Computed values

1. Ti2VPt5 [Ibam, no. 72]: DFT-r2SCAN magnetic moment 0.00 μB/formula unit
2. Fe6PdNi [P4/mmm, no. 123]: WC (remark: another spin order may be lower) magnetic moment 16.65 μB/formula unit
3. CoNbO4 [C2/m, no. 12]: DFT-PBE net moment 0.00 μB/formula unit
4. Ti2Sn3O10 [Cmm2, no. 35]: DFT-HSE06 magnetic moment 0.00 μB/formula unit
5. ZrTiI6 [C2/m, no. 12]: r²SCAN+U+rVV10 magnetic moment per formula unit 0.00 μB
6. Zr2Ti2PbGa [I4mm, no. 107]: vdW-DF-C09 (remark: another spin order may be lower) total magnetic moment per formula unit 1.27 μB
7. KThI4 [C2/c]: r²SCAN+rVV10 net moment 0.00 μB/formula unit
8. Chevrel-phase YMo6S8: DFT-r2SCAN total magnetic moment per formula unit 0.00 μB